First-principles data

monoclinic Be₂TeSe (Cm, no. 8) / LDA / conventional cell volume: 455.2 Å³ / number of atoms in the cell: 24
monoclinic Rb₃AuCl₆ (P2₁/c, no. 14) / r2SCAN+rVV10 / volume of the unit cell: 600.0 Å³ / number of atoms in the cell: 20 / volume per atom: 30.00 Å³
rhombohedral Ni₃UO₆ (R-3, no. 148) / r2SCAN+rVV10 / volume of the unit cell (hexagonal axes, Z = 3): 339.0 Å³
tetragonal VAgZn₂ (P4/mmm, no. 123) / r2SCAN / unit cell volume: 59.20 Å³ / number of atoms in the cell: 4
tetragonal YFeSi (P4/nmm, no. 129) / OFR2 / conventional cell volume: 103.5 Å³ / number of atoms in the cell: 6
monoclinic PtSi₂P₂ (C2/c, no. 15) / r2SCAN / cell volume: 684.4 Å³ / number of atoms in the cell: 40
orthorhombic Ba₂Ge₂Te₅ (Pna2₁, no. 33) / r2SCAN+rVV10 / volume of the conventional unit cell: 1236 Å³ / number of atoms in the cell: 36
Ba2TiSnSe6 (Fm-3m) / PBEsol / cell volume (40 atoms): 1087 Å³
Ba3Fe2TeO9 (P63mc) / PBE+U / unit-cell volume: 423.9 Å³ / number of formula units Z: 2
monoclinic ZrSn₂F₈ (C2/m, no. 12) / r2SCAN+rVV10 / cell volume V (Z = 2): 296.8 Å³ / volume per atom: 13.49 Å³
rhombohedral KGdTe₂ (R-3m, no. 166) / r2SCAN / cell volume V (hexagonal axes, 12 atoms): 436.0 Å³
orthorhombic Si₂CO₆ (Cmcm, no. 63) / r2SCAN+rVV10 / unit-cell volume: 1947 Å³ / number of formula units Z: 16
rhombohedral Cd₇ZnS₄Te₄ (R3m, no. 160) / PBEsol / unit cell volume (hexagonal axes): 1370 Å³ / number of atoms in the cell: 48
wurtzite AlN (P6₃mc, no. 186) / PET-OMAD-S (machine-learned potential) / conventional cell volume (4 atoms): 41.87 Å³ / volume per atom: 10.47 Å³
trigonal RaAlO₆I (P312, no. 149) / r2SCAN+D4 / volume of the unit cell (9 atoms): 133.4 Å³
cubic SrMgTi₂O₆ (Fm-3m, no. 225) / MACE-MPA-0+D3(BJ) (machine-learned potential) / cell volume V: 464.3 Å³ / number of atoms in the cell: 40